Calculated properties

| crystal | symmetry | method | result |
|---|---|---|---|
| RbSrCl2Br | P4/mbm, No. 127 | PET-MAD-S 1.6 (machine-learned potential) | unit cell volume (10 atoms) 356.3 Å³ |
| ScPdGe | P-6m2 | DFT-r2SCAN | unit cell volume (3 atoms) 51.81 Å³ |
| B31 NiSi | - | PET-OMat-S (machine-learned potential) | unit cell volume 96.92 Å³; number of formula units Z 4 |
| In<sub>2</sub>CdS<sub>4</sub> | C2, no. 5 | PET-OMat-S (machine-learned potential) | unit cell volume 379.0 Å³; number of formula units Z 2 |
| ordered IrBiSe<sub>0.75</sub>S<sub>0.25</sub> | R3, no. 146 | DFT-HSE06 | unit cell volume (hexagonal axes) 738.0 Å³; number of atoms in the cell 36; volume per atom 20.50 Å³ |
| MoBeO<sub>4</sub> | I-4, no. 82 | r2SCANh | unit cell volume 228.1 Å³; number of formula units Z 2; volume per atom 19.01 Å³ |
| GaAl<sub>8</sub> | I4/mmm, no. 139 | DFT-r2SCAN | unit cell volume (Z = 2) 287.2 Å³ |
| Ga<sub>2</sub>Ni<sub>3</sub>Ge | P-3m1, no. 164 | DFT-PBEsol | unit cell volume (Z = 1) 72.15 Å³ |
| ordered Al<sub>0.25</sub>In<sub>0.75</sub>As | P-43m, no. 215 | SevenNet-l3i5 (machine-learned potential) | unit cell volume (8 atoms) 224.3 Å³; volume per atom 28.04 Å³ |
| CuFeTi<sub>3</sub> | Fmmm, no. 69 | EAM (force field) | unit cell volume (40 atoms) 637.2 Å³ |
| La2Rh2Ir5 | R-3m | DFT-r2SCAN | unit cell volume (hexagonal axes, Z = 6) 977.4 Å³ |
| ordered In<sub>0.2</sub>Al<sub>0.8</sub>P<sub>0.2</sub>Sb<sub>0.8</sub> | R3m, no. 160 | DFT-PBEsol | unit cell volume (hexagonal axes) 849.3 Å³; number of atoms in the cell 30 |